Calculations on orthorhombic WMoGe$_{4}$ (space group Cmmm) with LDA yield a unit cell volume of 176.9 Å³ and a number of formula units Z of 2.